Computed values

Calculations on Ag3HgSe2 in R32, rhombohedral with LDA yield a unit-cell volume (hexagonal axes, Z = 3) of 375.8 Å³.
Calculations on Hf2WTiC4 in R3m, rhombohedral with r2SCAN yield a cell volume V (hexagonal axes) of 271.3 Å³ and a number of formula units Z of 3.